Simulation summary

| compound | space group | functional | remark | compression modulus [GPa] |
|---|---|---|---|---|
| MnCoNi2Al2 | P4/mmm | r2SCAN | - | 169 |
| MgV$_{3}$N | Pm$\bar{3}$m | PBEsol | - | 193 |
| Ir$_{2}$AgZn$_{3}$ | Cmmm | r2SCAN | - | 183 |
| V$_{2}$NbCo$_{3}$ | P4/mmm | HSE06 | doubtful: it relaxed to a cell whose proportions differ from the given one's by over 8% | 177 |
| C$_{9}$H$_{12}$Cu$_{2}$N$_{8}$O$_{3}$ | P$\bar{1}$ | r²SCAN+rVV10 | - | 16 |
| CoUO4 | Imma | r²SCAN+U | - | 114 |
| GaSiPSe | R3m | r²SCAN+rVV10 | - | 37 |
| BaVO$_{3}$ | P1 | r²SCAN+U | - | 121 |
| Pd$_{3}$Cu$_{7}$ | C2/m | r2SCAN | - | 170 |
| Bi$_{2}$MnScO$_{6}$ | C2/c | r²SCAN+U | - | 96 |
| CaNiGe | P4/nmm | r2SCAN | - | 66 |
| D019 MoRh3 | P63/mmc | r2SCAN | - | 297 |
| Pd$_{2}$CuSn | Pmma | r2SCAN | - | 154 |
| Zr$_{3}$PbC | Cmcm | MACE-MPA-0 (machine-learned potential) | - | 128 |
| Zn$_{5}$Ni$_{24}$VO$_{30}$ | C2/m | r²SCAN+U | - | 208 |
| Sr$_{2}$LaV$_{3}$O$_{9}$ | C2/m | r²SCAN+U | - | 185 |
| HfPd$_{7}$P$_{2}$ | I4/mmm | r2SCAN | - | 181 |
| CaAu$_{2}$Ge$_{2}$ | I4/mmm | r2SCAN | - | 85 |
| Tb6IrI10 | P-1 | r²SCAN+rVV10 | - | 22 |
| Hf2CAs | P63/mmc | r2SCAN | - | 181 |
| Li$_{2}$Mn(CO$_{3}$)$_{2}$(O$_{2}$) | P$\bar{1}$ | r²SCAN+U | - | 51 |
| C8H4N2 | P21/c | r²SCAN+rVV10 | - | 13 |
| Ti$_{3}$Ru$_{4}$Al | I4/mmm | r2SCAN | - | 229 |
| MgZnSeTe | R3m | PET-OMAD-S (machine-learned potential) | - | 47 |